DFT results

Within HSE06, intrinsic part, bands filled at 300 K, ThReCN2 [P4/mmm] is found to have a spin Hall conductivity (HSE06) of -171 ħ/e S/cm and a σSH (HSE06, spin ∥ spin current) of 126 ħ/e S/cm.